Sc₂BC₂ (I4/mmm) | LDA | mean density of states in a window of roughly ±0.2 eV centred on EF 0.360 states/eV per atom
Ti₂GaAl (Fm3̄m) | MS-B86bl | mean density of states in a window of roughly ±0.2 eV centred on EF 1.102 states/eV per atom | Fermi velocity averaged over the Fermi surface 2.824 10⁵ m/s
MoAl2Cu (P4/mmm) | GGA-PBEsol | mean density of states in a window of roughly ±0.2 eV centred on EF 0.550 states/eV per atom | Voigt–Reuss–Hill shear modulus 54.98 GPa | isotropic Young's modulus in the Voigt–Reuss–Hill (VRH) scheme 147.8 GPa | elastic tensor component C11 247.8 GPa | elastic tensor component C12 113.3 GPa | elastic tensor component C13 128.4 GPa
FeCo₃Si₂ (C2/m), at a pressure of 7.5 GPa | r²SCAN | mean density of states in a window of roughly ±0.2 eV centred on EF 0.501 states/eV per atom | spin polarization ratio near the Fermi energy -34.22 % | largest atomic spin magnetic moment 2.846 μB
NbPbAs (P4/nmm) | LDA | mean density of states in a window of roughly ±0.2 eV centred on EF 0.523 states/eV per atom
Hg₂MgSSe₂ (P3̄m1), in the Cd₂MgSSe₂ lattice | WC | mean density of states in a window of roughly ±0.2 eV centred on EF 0.396 states/eV per atom
V₃W₂Mo₃ (Immm), (100) surface, 7.7 Å thick | vdW-DF3-opt2 | mean density of states in a window of roughly ±0.2 eV centred on EF 0.920 states/eV per atom
Pb₂Cr₃As₂O₂ (I4̄m2) | TM (remark: doubtful) | mean density of states in a window of roughly ±0.2 eV centred on EF 0.603 states/eV per atom | spin polarization ratio near the Fermi energy 58.21 % | largest atomic spin magnetic moment 3.140 μB
TiPtHg (P4/nmm), +2.4% [100]/[001] shear strain | r²SCAN | mean density of states in a window of roughly ±0.2 eV centred on EF 0.787 states/eV per atom | total energy per atom referenced to zero strain 0.982 meV per atom | shear stress 0.778 GPa
CuP₄, slab cut parallel to the (010) plane, roughly 7 angstroms thick | r²SCAN | mean density of states in a window of roughly ±0.2 eV centred on EF 0.314 states/eV per atom
RhNiCu₂ (R3̄m), (112̄0) surface, 7.7 Å thick | MS-B86bl | mean density of states in a window of roughly ±0.2 eV centred on EF 0.876 states/eV per atom | spin polarization ratio near the Fermi energy -38.77 % | largest atomic spin magnetic moment 0.797 μB
Lu₄Co₂NiZn (R3̄m) | GGA-PBEsol | mean density of states in a window of roughly ±0.2 eV centred on EF 0.693 states/eV per atom | Voigt–Reuss–Hill shear modulus 47.34 GPa | isotropic Young's modulus in the Voigt–Reuss–Hill (VRH) scheme 123.2 GPa | elastic tensor component C11 165.8 GPa | elastic tensor component C12 74.38 GPa | elastic tensor component C13 71.01 GPa
Cu₃Te₂ (P3̄m1), in the Ag₃Te₂ lattice | HISS | mean density of states in a window of roughly ±0.2 eV centred on EF 0.411 states/eV per atom
copper(I) telluride (Cmcm), -1% biaxial strain parallel to (010) | HSE06+D3(BJ) | mean density of states in a window of roughly ±0.2 eV centred on EF 0.311 states/eV per atom
HfNb₂Cu (P4/mmm) | HSE | mean density of states in a window of roughly ±0.2 eV centred on EF 0.550 states/eV per atom
Hf₂S₃ (R3̄m) | r2SCAN+rVV10+SOC | mean density of states in a window of roughly ±0.2 eV centred on EF 0.273 states/eV per atom
InSbSeTe₂ (C2), in the BiSbSeTe₂ lattice | GGA-PBEsol (remark: doubtful: the average over energy may be far from the value at the Fermi level itself, and can even change the other way) | mean density of states in a window of roughly ±0.2 eV centred on EF 0.247 states/eV per atom
Ti₄PtZn (Cmmm) | HSE | mean density of states in a window of roughly ±0.2 eV centred on EF 0.637 states/eV per atom | Voigt–Reuss–Hill shear modulus 51.00 GPa | isotropic Young's modulus in the Voigt–Reuss–Hill (VRH) scheme 137.4 GPa | Poisson's ratio (Voigt–Reuss–Hill average) 0.347 | longitudinal sound velocity vl (polycrystalline) 5.268 km s⁻¹ | transverse acoustic velocity vT in polycrystalline form 2.548 km s⁻¹
CrOsCo₄Al₂ (R3̄m) | AM05 | mean density of states in a window of roughly ±0.2 eV centred on EF 0.765 states/eV per atom | spin polarization ratio near the Fermi energy 55.25 % | largest atomic spin magnetic moment 1.900 μB
Sc₄TiCd₅ (P4/mmm) | TM | mean density of states in a window of roughly ±0.2 eV centred on EF 0.920 states/eV per atom | spin polarization ratio near the Fermi energy 1.30 % | largest atomic spin magnetic moment 0.734 μB
CaLi2As2 (P-3m1), on the lattice of CaCu2As2 | MS2 | mean density of states in a window of roughly ±0.2 eV centred on EF 0.688 states/eV per atom
PtTe2 (P-3m1), -1% uniaxial strain along [11-20] | optB86b-vdW | mean density of states in a window of roughly ±0.2 eV centred on EF 0.433 states/eV per atom | Fermi velocity averaged over the Fermi surface 5.658 10⁵ m/s | total energy per atom referenced to zero strain 0.892 meV per atom | uniaxial stress (+ tensile, − compressive) -1.044 GPa
cobalt disilicide (C2/m), in the CoGe₂ lattice | r²SCAN | mean density of states in a window of roughly ±0.2 eV centred on EF 0.454 states/eV per atom | Voigt–Reuss–Hill shear modulus 49.31 GPa | isotropic Young's modulus in the Voigt–Reuss–Hill (VRH) scheme 123.1 GPa | Poisson's ratio (Voigt–Reuss–Hill average) 0.248 | longitudinal sound velocity vl (polycrystalline) 5.741 km s⁻¹ | transverse acoustic velocity vT in polycrystalline form 3.323 km s⁻¹; vs experiment: unstrained CoSi2 (Fm-3m): Young's modulus = 160 GPa
MoCr₇ (I4/mmm) | LDA | mean density of states in a window of roughly ±0.2 eV centred on EF 0.756 states/eV per atom
WTi2C3 (Cm), on the lattice of WMo2C3 | r2SCAN+SOC | mean density of states in a window of roughly ±0.2 eV centred on EF 0.513 states/eV per atom
Ti₂VNi₃ (R3̄m), ε_[11̄00] = -2%, uniaxial | vdW-DF2 | mean density of states in a window of roughly ±0.2 eV centred on EF 1.388 states/eV per atom
Ru₂Te₃ (R3̄) | optB86b-vdW | mean density of states in a window of roughly ±0.2 eV centred on EF 0.769 states/eV per atom
Fe₄Ga₃ (I4/mmm), in the Fe₄Al₃ lattice | r2SCAN+rVV10 | mean density of states in a window of roughly ±0.2 eV centred on EF 0.472 states/eV per atom | spin polarization ratio near the Fermi energy -30.93 % | largest atomic spin magnetic moment 2.677 μB
SrCa₂CuN (P4/mmm) | LAK | mean density of states in a window of roughly ±0.2 eV centred on EF 0.567 states/eV per atom
TiCoAl (I4mm), uniaxial [001] strain of -1.5%, laterally clamped | r2SCAN+rVV10 | mean density of states in a window of roughly ±0.2 eV centred on EF 0.912 states/eV per atom | Fermi velocity averaged over the Fermi surface 2.206 10⁵ m/s | direction-averaged Drude plasma frequency 3.384 eV | basal-plane Drude plasma energy ħω_p 3.287 eV | intraband plasma frequency ωp (E ∥ c) 3.569 eV | directionally averaged resistivity–mean free path product 12.78 10⁻¹⁶ Ω m²
Ti₃MoCu₂ (P4/mmm) | r2SCAN+SOC | mean density of states in a window of roughly ±0.2 eV centred on EF 1.151 states/eV per atom
Mg₃Y₃IrPt₂ (P6̄2m), (101̄0) surface, 6.3 Å thick | HSE (remark: doubtful) | mean density of states in a window of roughly ±0.2 eV centred on EF 0.518 states/eV per atom